DFT results

SevenNet-l3i5 (machine-learned potential) predicts that Cd$_3$BN$_3$ (P4/mmm) has a volume of the unit cell (Z = 1) of 98.53 Å³.

GFN1-xTB (tight binding) gives NbMoWSe$_6$ (Cm) a volume of the unit cell of 330.7 Å³ and a number of atoms in the cell of 18.

r2SCAN+U gives FrMnMo$_2$O$_8$ (C2/m) a volume of the unit cell (Z = 2) of 473.5 Å³.

PET-OMAD-S (machine-learned potential) gives ScTi2B6 (R-3m) a volume of the unit cell (hexagonal axes) of 238.2 Å³ and a number of atoms in the cell of 27.

MACE-MPA-0+D3(BJ) (machine-learned potential) gives La$_2$YCu$_3$O$_6$ (C2/m) a volume of the unit cell of 411.6 Å³ and a number of atoms in the cell of 24.

PBEsol predicts that Pt$_2$Ge (I4/mmm) has a volume of the unit cell of 98.52 Å³ and a number of atoms in the cell of 6.

r2SCAN+U gives ZnMnSnO$_4$ (P4$_1$22) a volume of the unit cell (28 atoms) of 339.4 Å³.

PBE gives ilmenite-type magnesium metagermanate a volume of the unit cell (hexagonal axes, 30 atoms) of 302.8 Å³ and a volume per atom of 10.09 Å³.

SevenNet-0 (machine-learned potential) predicts that CdZn$_5$S$_5$O (P3m1) has a volume of the unit cell (Z = 1) of 237.0 Å³ and a volume per atom of 19.75 Å³.

r2SCAN gives LaPtGe$_3$ (I4mm) a volume of the unit cell of 203.1 Å³ and a number of formula units Z of 2.

AM05 gives BeMgO2 (P3m1) a volume of the unit cell of 38.65 Å³ and a number of atoms in the cell of 4.

r2SCAN+rVV10 predicts that Hg5Te4S (P3m1) has a volume of the unit cell of 657.6 Å³, a number of formula units Z of 2 and a volume per atom of 32.88 Å³.

LAK gives CeNiC$_2$ (Amm2) a volume of the unit cell (8 atoms) of 110.6 Å³.

revPBE predicts that TiRh (P4/mmm) has a volume of the unit cell (2 atoms) of 30.44 Å³.

r2SCAN gives Ti$_3$Ni$_4$Al$_2$ (P$\bar{3}$m1) a volume of the unit cell (Z = 1) of 116.5 Å³.

r2SCAN+D4 predicts that Sb6As2Te3 (R-3m) has a volume of the unit cell (hexagonal axes, Z = 3) of 973.2 Å³.